First-principles data

When holes in the valence band of Pb₂HF₁₀P (P-1, no. 2) is calculated with HSE06 with spin–orbit coupling, the thermopower S with 1e+18 carriers/cm³ at 600 K is 743 μV/K, the thermopower S with 1e+19 carriers/cm³ at 600 K is 544 μV/K, the thermopower S with 1e+20 carriers/cm³ at 600 K is 347 μV/K and the thermopower S with 1e+21 carriers/cm³ at 600 K is 155 μV/K.